formula, symmetry, method, result
TiMoN2, P3m1, PET-OMat-S (machine-learned potential), cell volume V (Z = 2) 79.54 Å³
Sc2Nb2O7, C2/m, PET-OMat-S (machine-learned potential), unit cell volume 312.6 Å³; number of formula units Z 2
Zn2Hg2S3Se, Pmm2, r2SCAN, conventional cell volume (8 atoms) 187.4 Å³
SiGe, R-3m, WC, conventional cell volume (hexagonal axes) 260.5 Å³; number of atoms in the cell 12
Pb2CGe, R3m, PET-MAD-S 1.6 (machine-learned potential), "volume of the unit cell (hexagonal axes, 24 atoms) 606.6 Å³"
Ca4SnGeS6, C2/m, SevenNet-l3i5 (machine-learned potential), conventional cell volume 560.5 Å³; number of atoms in the cell 24; volume per atom 23.35 Å³
K2CdFCl3, Immm, PBEsol, unit cell volume (Z = 2) 357.7 Å³
Sc2PbTiO6, R3, SevenNet-0 (machine-learned potential), conventional cell volume (hexagonal axes) 383.6 Å³; number of atoms in the cell 30
TeI3Br, Immm, optB86b-vdW, unit cell volume 765.0 Å³; number of formula units Z 4; volume per atom 38.25 Å³
LiAlO2, I-42d, r2SCAN, unit-cell volume (16 atoms) 160.7 Å³
MnFe3CoNi, P4mm, MEAM (force field), unit cell volume 70.04 Å³; number of formula units Z 1
hexagonal K3Sb, -, r2SCAN, unit cell volume (Z = 2) 343.8 Å³; volume per atom 42.97 Å³
Ca2AuGa3, Cm, r²SCAN+SOC, unit cell volume 252.4 Å³; number of atoms in the cell 12
LiPt2Zn, P4/mmm, r2SCAN, unit cell volume (Z = 1) 54.56 Å³; volume per atom 13.64 Å³
CsCl-type YCu, -, PBE, conventional cell volume 42.20 Å³; number of formula units Z 1
Cs3Bi2Sb5, P41, r²SCAN+rVV10, unit cell volume (Z = 4) 1856 Å³